InAlS2 in C2/m by r2SCAN+rVV10 -> elastic constant C44 9.4 GPa, elastic constant C55 17.5 GPa, elastic constant C66 26.2 GPa, elastic constant C15 3.2 GPa, elastic constant C25 -3.5 GPa, elastic constant C35 0.2 GPa
TlAgZrTeSeS in P21/m by r2SCAN+rVV10 -> ⟨V_Bader⟩(Tl) 28.7 Å^3, ⟨V_Bader⟩(Ag) 19.5 Å^3, ⟨V_Bader⟩(Zr) 13.5 Å^3, ⟨V_Bader⟩(Te) 35.3 Å^3, ⟨V_Bader⟩(Se) 30.4 Å^3, ⟨V_Bader⟩(S) 25.9 Å^3
yttrium iron antimonide (Y6FeSb2) in P-62m, hexagonal by HISS -> density of states within about 0.4 eV of the Fermi energy 0.479 states/eV per atom, spin polarization P close to the Fermi level 7.35 %, largest local spin magnetic moment μ_spin 2.720 μ_B
Ru2Ga3 intermetallic in I4/mmm, tetragonal by r2SCAN+SOC -> formation energy from the elements -0.3 eV atom⁻¹
Au2In intermetallic in Cmc2_1, orthorhombic by r2SCAN -> real dielectric function ε1(633 nm) -25, dielectric loss factor ε″ at 633 nm wavelength 23
Nb2VC2 in C2/m, (001) surface, 5.5 Å film by r2SCAN -> calculated electronic band gap 0.0 eV
PtZn6Ga12 intermetallic in R-3, rhombohedral by r2SCAN -> (ρλ)_max (worst transport axis) 16.0 ×10⁻¹⁶ Ω m²
cesium terbium dysprosium sulfide (Cs3Tb2DyS6) in C2/m, monoclinic, F_S center, 4i position, fractional coordinates 0.23, 0, 0.68 by HSE06 (remark: 4f levels left out) -> (+/0) defect level above the top of the valence band 2.95 eV, (+/0) defect level below the bottom of the conduction band 0.05 eV
C18H17N3O2 in P-1, triclinic by HSE06 -> calculated smallest direct gap 3.22 eV, calculated Eg^SOC 3.21 eV
C14H28CuN2O12S2 in P-1, triclinic by r2SCAN+rVV10 -> bandgap pressure coefficient αP -105 meV/GPa, calculated dE_g/d ln V 1.85 eV, calculated rate of change of the minimum vertical gap with the natural logarithm of volume 1.85 eV, hydrostatic bulk modulus 17.6 GPa
AuBe5-type HfNi5 by r2SCAN -> rigidity modulus 101 GPa, Young's modulus of elasticity 260 GPa
In2SbP in I-42d, tetragonal by HSE06 + SOC -> conductivity-to-relaxation-time ratio (undoped, a direction, 600 K) 0.0029 ×10¹⁸ per Ω m s, conductivity-to-relaxation-time ratio (undoped, a direction, 900 K) 0.053 ×10¹⁸ per Ω m s, intrinsic σ/τ along c at 600 K 0.0032 ×10¹⁸ per Ω m s, intrinsic σ/τ along c at 900 K 0.057 ×10¹⁸ per Ω m s
Mn6Te5S in R3, rhombohedral, +0.8% [11-20] uniaxial strain by r2SCAN+rVV10 -> largest local spin magnetic moment μ_spin 4.432 μ_B
zirconium osmium nitride (Zr4Os2N) in Fd-3m, cubic by r2SCAN -> elastic constant C11 341 GPa, elastic constant C12 136 GPa, elastic constant C44 94.1 GPa
europium ruthenium boride (EuRuB) in P4/nmm, tetragonal by r2SCAN+rVV10 -> absolute value of eQV_zz/h at the ruthenium nucleus 190 MHz, highest pure quadrupole resonance frequency of ruthenium 56.9 MHz, boron electric field gradient (Vzz) 1.61 ×10²¹ V/m², EFG asymmetry (B) 0.00, absolute value of eQV_zz/h at the boron nucleus 1.58 MHz, highest pure quadrupole resonance frequency of boron 0.792 MHz
yttrium rhodium iridium boride (Y2Rh3Ir3B4) in P2/m, monoclinic by r2SCAN -> ε2^inter(0.5 eV) 53, ε2^inter(0.75 eV) 38, ε2^inter(1 eV) 22, ε2^inter(1.25 eV) 20, ε2^inter(1.5 eV) 22, ε2^inter(2 eV) 18